We ran r2SCAN+U shifted to the HSE06 gap on Mg₂MoNb₂O₈ in C2/c, No. 15 and found that its theoretical onset–gap separation (E_onset − E_gap) is 0.07 eV, its energy at which direct absorption first reaches 10 per micrometre is 1.59 eV, its direct absorption coefficient at 589 nm is 26 per μm and its theoretical maximum power conversion efficiency of a 0.5 μm thick solar cell from direct absorption is 29.4 %. When Ba₄NpS₆ in R3̄c, No. 167 is calculated with r2SCAN+rVV10 shifted to the HSE06 gap, the theoretical onset–gap separation (E_onset − E_gap) is 0.22 eV, the energy at which direct absorption first reaches 10 per micrometre is 3.69 eV, the direct absorption coefficient at 589 nm is 0.00 per μm and the theoretical maximum power conversion efficiency of a 0.5 μm thick solar cell from direct absorption is 5.3 %. When F₇PuTi in P2₁, No. 4 is calculated with r2SCAN shifted to the HSE06 gap, the theoretical onset–gap separation (E_onset − E_gap) is 0.01 eV, the energy at which direct absorption first reaches 10 per micrometre is 2.39 eV, the direct absorption coefficient at 589 nm is 0.00 per μm and the theoretical maximum power conversion efficiency of a 0.5 μm thick solar cell from direct absorption is 17.0 %. We ran r2SCAN+rVV10 shifted to the HSE06 gap on C14H10O4N2 in P-1 and found that its theoretical onset–gap separation (E_onset − E_gap) is 0.49 eV, its energy at which direct absorption first reaches 10 per micrometre is 3.59 eV, its direct absorption coefficient at 589 nm is 0.00 per μm and its theoretical maximum power conversion efficiency of a 0.5 μm thick solar cell from direct absorption is 1.9 %. We ran r2SCAN+rVV10 shifted to the HSE06 gap on RbLiZnPo2 in I-4m2 and found that its theoretical onset–gap separation (E_onset − E_gap) is 0.07 eV, its energy at which direct absorption first reaches 10 per micrometre is 2.44 eV, its direct absorption coefficient at 589 nm is 5.6 per μm and its theoretical maximum power conversion efficiency of a 0.5 μm thick solar cell from direct absorption is 29.9 %. When H₅OsPr in Cmcm, No. 63 is calculated with r2SCAN shifted to the HSE06 gap (remark: 4f levels left out), the theoretical onset–gap separation (E_onset − E_gap) is 0.05 eV, the energy at which direct absorption first reaches 10 per micrometre is 2.61 eV, the direct absorption coefficient at 589 nm is 0.00 per μm and the theoretical maximum power conversion efficiency of a 0.5 μm thick solar cell from direct absorption is 11.5 %. We ran r2SCAN+rVV10 shifted to the HSE06 gap on GePtSe₄ in C2/m, No. 12 and found that its theoretical onset–gap separation (E_onset − E_gap) is 0.43 eV, its energy at which direct absorption first reaches 10 per micrometre is 1.62 eV, its direct absorption coefficient at 589 nm is 33 per μm and its theoretical maximum power conversion efficiency of a 0.5 μm thick solar cell from direct absorption is 20.7 %. We ran r2SCAN shifted to the HSE06 gap on FeNa₆S₄ in P6₃mc, No. 186 and found that its theoretical onset–gap separation (E_onset − E_gap) is 0.02 eV, its energy at which direct absorption first reaches 10 per micrometre is 4.71 eV, its direct absorption coefficient at 589 nm is 0.00 per μm and its theoretical maximum power conversion efficiency of a 0.5 μm thick solar cell from direct absorption is 10.1 %. When YMnInTe3 in P21/m is calculated with r2SCAN+rVV10 shifted to the HSE06 gap, the theoretical onset–gap separation (E_onset − E_gap) is 0.69 eV, the energy at which direct absorption first reaches 10 per micrometre is 2.27 eV, the direct absorption coefficient at 589 nm is 4.6 per μm and the theoretical maximum power conversion efficiency of a 0.5 μm thick solar cell from direct absorption is 15.3 %. We ran r2SCAN shifted to the HSE06 gap on K3Sc2NpS6 in C2/m and found that its theoretical onset–gap separation (E_onset − E_gap) is 0.05 eV, its energy at which direct absorption first reaches 10 per micrometre is 2.27 eV, its direct absorption coefficient at 589 nm is 4.8 per μm and its theoretical maximum power conversion efficiency of a 0.5 μm thick solar cell from direct absorption is 23.9 %. We ran r2SCAN+U shifted to the HSE06 gap on K2NiRh2O6 in C2/m and found that its theoretical onset–gap separation (E_onset − E_gap) is 0.03 eV, its energy at which direct absorption first reaches 10 per micrometre is 1.26 eV and its theoretical maximum power conversion efficiency of a 0.5 μm thick solar cell from direct absorption is 31.9 %. We ran r2SCAN+U shifted to the HSE06 gap on Cl₂FInV in P4/mmm, No. 123 and found that its theoretical onset–gap separation (E_onset − E_gap) is 0.68 eV, its energy at which direct absorption first reaches 10 per micrometre is 3.96 eV, its direct absorption coefficient at 589 nm is 0.00 per μm and its theoretical maximum power conversion efficiency of a 0.5 μm thick solar cell from direct absorption is 4.0 %. We ran r2SCAN shifted to the HSE06 gap on CsI₃O₁₃V₂ in Ima2, No. 46 and found that its theoretical onset–gap separation (E_onset − E_gap) is 0.03 eV, its energy at which direct absorption first reaches 10 per micrometre is 3.25 eV, its direct absorption coefficient at 589 nm is 0.00 per μm and its theoretical maximum power conversion efficiency of a 0.5 μm thick solar cell from direct absorption is 7.8 %. When Cs₂Sb₂Sn in Ibam, No. 72 is calculated with r2SCAN+rVV10 shifted to the HSE06 gap, the theoretical onset–gap separation (E_onset − E_gap) is 0.27 eV, the energy at which direct absorption first reaches 10 per micrometre is 1.73 eV, the direct absorption coefficient at 589 nm is 5.8 per μm and the theoretical maximum power conversion efficiency of a 0.5 μm thick solar cell from direct absorption is 25.1 %. When CoKMoS₃ in P2₁/m, No. 11 is calculated with r2SCAN shifted to the HSE06 gap, the theoretical onset–gap separation (E_onset − E_gap) is 0.11 eV, the energy at which direct absorption first reaches 10 per micrometre is 2.17 eV, the direct absorption coefficient at 589 nm is 3.7 per μm and the theoretical maximum power conversion efficiency of a 0.5 μm thick solar cell from direct absorption is 20.6 %. When Cs2PdPt2S4 in Fmmm is calculated with r2SCAN+rVV10 shifted to the HSE06 gap, the theoretical onset–gap separation (E_onset − E_gap) is 0.01 eV, the energy at which direct absorption first reaches 10 per micrometre is 3.01 eV, the direct absorption coefficient at 589 nm is 2.7 per μm and the theoretical maximum power conversion efficiency of a 0.5 μm thick solar cell from direct absorption is 21.7 %. When Cl₆I₂Li₃Pa in C2/m, No. 12 is calculated with r2SCAN shifted to the HSE06 gap with spin–orbit coupling, the theoretical onset–gap separation (E_onset − E_gap) is 0.03 eV, the energy at which direct absorption first reaches 10 per micrometre is 2.35 eV, the direct absorption coefficient at 589 nm is 0.48 per μm and the theoretical maximum power conversion efficiency of a 0.5 μm thick solar cell from direct absorption is 21.7 %. We ran r2SCAN+rVV10 shifted to the HSE06 gap on Ba2Mg2As3 in C2/m and found that its theoretical onset–gap separation (E_onset − E_gap) is 0.17 eV, its energy at which direct absorption first reaches 10 per micrometre is 2.04 eV, its direct absorption coefficient at 589 nm is 12 per μm and its theoretical maximum power conversion efficiency of a 0.5 μm thick solar cell from direct absorption is 22.9 %. We ran r2SCAN+U shifted to the HSE06 gap on NaInWF6 in P-31c and found that its theoretical onset–gap separation (E_onset − E_gap) is 1.35 eV, its energy at which direct absorption first reaches 10 per micrometre is 4.71 eV, its direct absorption coefficient at 589 nm is 0.38 per μm and its theoretical maximum power conversion efficiency of a 0.5 μm thick solar cell from direct absorption is 4.9 %. We ran r2SCAN+rVV10 shifted to the HSE06 gap on Se in Cc, No. 9 and found that its theoretical onset–gap separation (E_onset − E_gap) is 0.09 eV, its energy at which direct absorption first reaches 10 per micrometre is 1.75 eV, its direct absorption coefficient at 589 nm is 35 per μm and its theoretical maximum power conversion efficiency of a 0.5 μm thick solar cell from direct absorption is 29.9 %. When Cs₂InLiSb₂ in Ibam, No. 72 is calculated with r2SCAN+rVV10 shifted to the HSE06 gap, the theoretical onset–gap separation (E_onset − E_gap) is 0.63 eV, the energy at which direct absorption first reaches 10 per micrometre is 2.18 eV, the direct absorption coefficient at 589 nm is 8.6 per μm and the theoretical maximum power conversion efficiency of a 0.5 μm thick solar cell from direct absorption is 17.3 %. We ran r2SCAN+U shifted to the HSE06 gap on Mn8O13F3 in Pm and found that its theoretical onset–gap separation (E_onset − E_gap) is 0.00 eV, its energy at which direct absorption first reaches 10 per micrometre is 0.87 eV, its direct absorption coefficient at 589 nm is 15 per μm and its theoretical maximum power conversion efficiency of a 0.5 μm thick solar cell from direct absorption is 27.3 %. We ran r2SCAN shifted to the HSE06 gap on Bi₂Na₃S₆Sb in C2/m, No. 12 and found that its theoretical onset–gap separation (E_onset − E_gap) is 0.62 eV, its energy at which direct absorption first reaches 10 per micrometre is 2.88 eV, its direct absorption coefficient at 589 nm is 0.52 per μm and its theoretical maximum power conversion efficiency of a 0.5 μm thick solar cell from direct absorption is 13.8 %. When F₉Mn₂Tl₃V in P3̄m1, No. 164 is calculated with r2SCAN+U shifted to the HSE06 gap, the theoretical onset–gap separation (E_onset − E_gap) is 1.35 eV, the energy at which direct absorption first reaches 10 per micrometre is 5.64 eV, the direct absorption coefficient at 589 nm is 0.00 per μm and the theoretical maximum power conversion efficiency of a 0.5 μm thick solar cell from direct absorption is 3.0 %. When C₂₂H₁₂S₄ in C2/c, No. 15 is calculated with r2SCAN+rVV10 shifted to the HSE06 gap, the theoretical onset–gap separation (E_onset − E_gap) is 0.11 eV, the energy at which direct absorption first reaches 10 per micrometre is 2.19 eV, the direct absorption coefficient at 589 nm is 0.00 per μm and the theoretical maximum power conversion efficiency of a 0.5 μm thick solar cell from direct absorption is 16.0 %. When F₅IrLi in C2/c, No. 15 is calculated with r2SCAN shifted to the HSE06 gap, the theoretical onset–gap separation (E_onset − E_gap) is 0.02 eV, the energy at which direct absorption first reaches 10 per micrometre is 4.05 eV, the direct absorption coefficient at 589 nm is 0.00 per μm and the theoretical maximum power conversion efficiency of a 0.5 μm thick solar cell from direct absorption is 12.0 %. When AlLa₃MgTe₇ in P6₃, No. 173 is calculated with r2SCAN shifted to the HSE06 gap with spin–orbit coupling, the theoretical onset–gap separation (E_onset − E_gap) is 0.40 eV, the energy at which direct absorption first reaches 10 per micrometre is 2.52 eV, the direct absorption coefficient at 589 nm is 0.46 per μm and the theoretical maximum power conversion efficiency of a 0.5 μm thick solar cell from direct absorption is 15.8 %. When ZnMnO3 in Pnma is calculated with r2SCAN+U shifted to the HSE06 gap, the theoretical onset–gap separation (E_onset − E_gap) is 0.33 eV, the energy at which direct absorption first reaches 10 per micrometre is 2.82 eV, the direct absorption coefficient at 589 nm is 0.00 per μm and the theoretical maximum power conversion efficiency of a 0.5 μm thick solar cell from direct absorption is 12.7 %. We ran r2SCAN shifted to the HSE06 gap on Ca13Sc6F43 in R3 and found that its theoretical onset–gap separation (E_onset − E_gap) is 0.00 eV, its direct absorption coefficient at 589 nm is 2.8 per μm and its theoretical maximum power conversion efficiency of a 0.5 μm thick solar cell from direct absorption is 4.0 %. We ran r2SCAN+rVV10 shifted to the HSE06 gap on CsS₂SeSn in P1̄, No. 2 and found that its theoretical onset–gap separation (E_onset − E_gap) is 0.27 eV, its energy at which direct absorption first reaches 10 per micrometre is 3.20 eV, its direct absorption coefficient at 589 nm is 0.00 per μm and its theoretical maximum power conversion efficiency of a 0.5 μm thick solar cell from direct absorption is 7.2 %. When schafarzikite (FeO₄Sb₂) is calculated with r2SCAN+U shifted to the HSE06 gap, the theoretical onset–gap separation (E_onset − E_gap) is 0.29 eV, the energy at which direct absorption first reaches 10 per micrometre is 3.77 eV, the direct absorption coefficient at 589 nm is 0.19 per μm and the theoretical maximum power conversion efficiency of a 0.5 μm thick solar cell from direct absorption is 10.9 %. When MnSc₃Se₆ in R3̄, No. 148 is calculated with r2SCAN shifted to the HSE06 gap, the theoretical onset–gap separation (E_onset − E_gap) is 0.04 eV, the energy at which direct absorption first reaches 10 per micrometre is 0.77 eV, the direct absorption coefficient at 589 nm is 11 per μm and the theoretical maximum power conversion efficiency of a 0.5 μm thick solar cell from direct absorption is 14.3 %.